When cubic cadmium telluride is calculated with GGA-PBEsol, the unit cell volume (Z = 4) is 273.8 Å³ and the volume per atom is 34.22 Å³.
When Hf2V3Os (R-3m) is calculated with GGA-PBEsol, the conventional cell volume (hexagonal axes) is 285.6 Å³, the number of atoms in the cell is 18 and the volume per atom is 15.87 Å³.
We ran SCAN on Sn7Si (P3m1) and found that its unit cell volume is 265.0 Å³, its number of atoms in the cell is 8 and its volume per atom is 33.13 Å³.
We ran r2SCAN+rVV10 on LaLu3Cr4C2Si4 (Amm2) and found that its cell volume V is 445.2 Å³ and its number of formula units Z is 2.
When Sr4PBiS (I4mm) is calculated with MACE-MPA-0+D3(BJ) (machine-learned potential), the unit cell volume is 479.6 Å³, the number of formula units Z is 2 and the volume per atom is 34.25 Å³.
We ran DFT-LDA on c-boron phosphide and found that its volume of the unit cell is 91.04 Å³ and its number of atoms in the cell is 8.
We ran PET-OMAD-S (machine-learned potential) on HfZrV4 (Cm) and found that its cell volume V is 758.0 Å³ and its number of formula units Z is 8.
We ran r²SCAN on Ag3GeO4 (P-43n) and found that its volume of the unit cell (16 atoms) is 219.0 Å³.
When HfO2 (P21212) is calculated with r²SCAN, the cell volume V (Z = 4) is 130.3 Å³.
When Y4Si3Ge5 (C2) is calculated with r²SCAN, the cell volume is 498.4 Å³, the number of formula units Z is 2 and the volume per atom is 20.77 Å³.
We ran r2SCAN+D3(BJ) on tungsten trisulfide (P4/ncc) and found that its unit cell volume is 382.7 Å³ and its number of formula units Z is 4.
We ran r²SCAN on Ti2Si5 (Cmcm) and found that its cell volume is 2068 Å³ and its number of atoms in the cell is 140.
We ran PET-OMat-S+D3(BJ) (machine-learned potential) on C12H14N4O2 (P2_1/c) and found that its volume of the unit cell (64 atoms) is 573.6 Å³ and its volume per atom is 8.962 Å³.
We ran r²SCAN on ZnIn2TiO6 (Pmmn) and found that its unit cell volume is 238.2 Å³ and its number of atoms in the cell is 20.
We ran PET-OMAD-S (machine-learned potential) on Hf5NbN6 (P-3m1) and found that its cell volume V is 134.7 Å³ and its number of atoms in the cell is 12.
When SiGe (I-4m2) is calculated with GGA-PBE, the unit cell volume is 68.93 Å³, the number of formula units Z is 2 and the volume per atom is 17.23 Å³.